Computed values

Formula  Space group  Method  Volume of the conventional unit cell [Å³]  Number of atoms in the cell
Ta4Nb4CP7  Imm2  GGA-PBEsol  482.2  32